First-principles data

[HSE06 + SOC] In0.1875Ga0.8125N/GaN on GaN(0001): conduction band offset of GaN with respect to In0.1875Ga0.8125N = 0.532 eV, calculated band gap of In0.1875Ga0.8125N = 2.39 eV, calculated band gap of GaN = 3.22 eV
[HSE06 + SOC] Al0.625Ga0.375P/Al0.5Ga0.5P on GaP(110): conduction band offset of Al0.5Ga0.5P with respect to Al0.625Ga0.375P = 0.066 eV, valence band offset of Al0.625Ga0.375P with respect to Al0.5Ga0.5P = -0.065 eV, calculated band gap of Al0.625Ga0.375P = 2.199 eV, calculated band gap of Al0.5Ga0.5P = 2.200 eV
[a dielectric-dependent hybrid + SOC] La0.5Y0.5LuO3–LaScO3 heterointerface, strained to Ba0.5Sr0.5Zr0.5Sn0.5O3 (001) (remark: this method failed a lab check: barrier for electrons): conduction band offset of LaScO3 with respect to La0.5Y0.5LuO3 = -0.748 eV
[HSE06 + SOC] InGaP (87.5% In)–InAlP (81.25% In) heterointerface, strained to InP (001): conduction band offset of In0.8125Al0.1875P with respect to In0.875Ga0.125P = 0.244 eV, valence band offset of In0.875Ga0.125P with respect to In0.8125Al0.1875P = 0.087 eV, calculated band gap of In0.875Ga0.125P = 1.345 eV, calculated band gap of In0.8125Al0.1875P = 1.676 eV
[HSE06 + SOC] In0.9375Al0.0625As0.25P0.75–InP heterointerface, strained to InP (001): conduction band offset of InP with respect to In0.9375Al0.0625As0.25P0.75 = 0.033 eV, valence band offset of In0.9375Al0.0625As0.25P0.75 with respect to InP = 0.126 eV, calculated band gap of In0.9375Al0.0625As0.25P0.75 = 1.225 eV, calculated band gap of InP = 1.384 eV
[HSE06 + SOC] AlP0.625Sb0.375/In0.625Ga0.375P on GaAs(001): conduction band offset of In0.625Ga0.375P with respect to AlP0.625Sb0.375 = 0.016 eV, valence band offset of AlP0.625Sb0.375 with respect to In0.625Ga0.375P = 0.432 eV, calculated band gap of AlP0.625Sb0.375 = 1.298 eV, calculated band gap of In0.625Ga0.375P = 1.745 eV
[HSE06 + SOC] InP–AlPSb (75% Sb) heterointerface, strained to InP (001): conduction band offset of AlP0.25Sb0.75 with respect to InP = 0.551 eV, valence band offset of InP with respect to AlP0.25Sb0.75 = -0.657 eV, calculated band gap of InP = 1.384 eV, calculated band gap of AlP0.25Sb0.75 = 1.278 eV
[HSE06 + SOC] AlSb/In0.9375Ga0.0625As on InAs(001): conduction band offset of In0.9375Ga0.0625As with respect to AlSb = -1.365 eV, valence band offset of AlSb with respect to In0.9375Ga0.0625As = 0.223 eV, calculated band gap of AlSb = 1.419 eV, calculated band gap of In0.9375Ga0.0625As = 0.277 eV
[a dielectric-dependent hybrid + SOC] AgTaO3/K0.5Ag0.5Ta0.75Nb0.25O3 on SrTiO3(001) (remark: this method failed a lab check: barrier for electrons): conduction band offset of K0.5Ag0.5Ta0.75Nb0.25O3 with respect to AgTaO3 = -0.347 eV
[HSE06 + SOC] ZnMgSe (87.5% Zn)–Hg0.3125Zn0.6875S0.125Se0.875 heterointerface, strained to GaAs (001): conduction band offset of Hg0.3125Zn0.6875S0.125Se0.875 with respect to Zn0.875Mg0.125Se = -0.769 eV, valence band offset of Zn0.875Mg0.125Se with respect to Hg0.3125Zn0.6875S0.125Se0.875 = -0.319 eV, calculated band gap of Zn0.875Mg0.125Se = 2.418 eV, calculated band gap of Hg0.3125Zn0.6875S0.125Se0.875 = 1.330 eV
[HSE06 + SOC] AlGaN (18.75% Al)–InAlN (12.5% In) heterointerface, strained to AlN (0001): conduction band offset of In0.125Al0.875N with respect to Al0.1875Ga0.8125N = 0.365 eV, calculated band gap of Al0.1875Ga0.8125N = 3.69 eV, calculated band gap of In0.125Al0.875N = 4.46 eV
[HSE06 + SOC] GaP0.8125Sb0.1875/GaAs on GaAs(110): conduction band offset of GaAs with respect to GaP0.8125Sb0.1875 = -0.235 eV, valence band offset of GaP0.8125Sb0.1875 with respect to GaAs = 0.002 eV, calculated band gap of GaP0.8125Sb0.1875 = 1.537 eV, calculated band gap of GaAs = 1.304 eV
[HSE06 + SOC] AlGaP (43.75% Al)–AlAsP (93.75% P) heterointerface, strained to Al0.3125Ga0.6875P (001): conduction band offset of AlAs0.0625P0.9375 with respect to Al0.4375Ga0.5625P = -0.356 eV, valence band offset of Al0.4375Ga0.5625P with respect to AlAs0.0625P0.9375 = 0.274 eV, calculated band gap of Al0.4375Ga0.5625P = 2.233 eV, calculated band gap of AlAs0.0625P0.9375 = 2.151 eV
[HSE06 + SOC] InGaAs (56.25% In)–InGaAs (31.25% In) heterointerface, strained to In0.3125Ga0.6875As (001): conduction band offset of In0.3125Ga0.6875As with respect to In0.5625Ga0.4375As = 0.0725 eV, valence band offset of In0.5625Ga0.4375As with respect to In0.3125Ga0.6875As = 0.0818 eV, calculated band gap of In0.5625Ga0.4375As = 0.639 eV, calculated band gap of In0.3125Ga0.6875As = 0.793 eV
[HSE06 + SOC] In0.6875Al0.125Ga0.1875P/InP on InP(001): conduction band offset of InP with respect to In0.6875Al0.125Ga0.1875P = -0.216 eV, valence band offset of In0.6875Al0.125Ga0.1875P with respect to InP = 0.050 eV, calculated band gap of In0.6875Al0.125Ga0.1875P = 1.550 eV, calculated band gap of InP = 1.384 eV